Simulation summary

formula	space group	functional	elastic stiffness constant C11 [GPa]	elastic stiffness constant C12 [GPa]	elastic stiffness constant C13 [GPa]	elastic stiffness constant C33 [GPa]	elastic stiffness constant C44 [GPa]
Au6CaLa2	P6/mmm	r2SCAN	133	123	49.0	72.0	16.1